DFT results

r2SCAN-L predicts that orthorhombic PbH3Br in Cmc2_1, orthorhombic (7.5 GPa) has a calculated direct band gap of 3.053 eV.
r²SCAN predicts that orthorhombic SrIn in Fdd2, orthorhombic has a modulus of rigidity (G) of 20 GPa and a Young modulus of 49 GPa.
r²SCAN predicts that tetragonal Ti2Pt2In in P4_2/mnm, tetragonal has a C_abs/V of a small sphere in water (400–700 nm) of 13 μm²/μm³ and a C_abs/V of a small sphere in water (700–1350 nm) of 3.7 μm²/μm³.
r2SCAN, for the best-conducting or the mean polarisation predicts that orthorhombic Ba2Au3Zn in Fmmm, orthorhombic (remark: above a zero of ε1 at 3.44 eV that is too damped to count) has a lowest plasmon energy (best-conducting or mean polarization) of 7.22 eV.
r2SCAN+rVV10 gives the CaAgAs (10-10)/GeS (100) interface an ideal work of separation (W_sep) of 0.94 J/m² and a minimum distance across the interface d_min of 2.53 Å.
HLE17 gives monoclinic Be2Sn2P3As in C2, monoclinic (-2.4% biaxial strain parallel to (001)) a calculated band-gap energy of 1.40 eV.
r²SCAN predicts that rhombohedral Na3Al(SO4)3 in R-3, rhombohedral has an in-plane (ab) hole effective mass of 11 m0 and a c-axis hole effective mass of 22 m0.
HSE predicts that trigonal W2MoTe6 in P3m1, trigonal has a calculated band-gap energy of 1.25 eV.